Simulation summary

Compound & Space group & Case & Theory & Result & experiment \\
\hline
cuprite (Cu$_2$O) & - & +0.5% equibiaxial strain in (001) & PBE+D3 & CBM effective mass 0.95 mₑ & unstrained Cu2O (cuprite, Pn-3m): electron mass 0.99 m_e (polaron mass, before polaron correction) \\
triclinic Cs$_3$NiO$_4$ & P-1 & - & r²SCAN+U & theoretical band gap E$_g$ 0.0 eV & - \\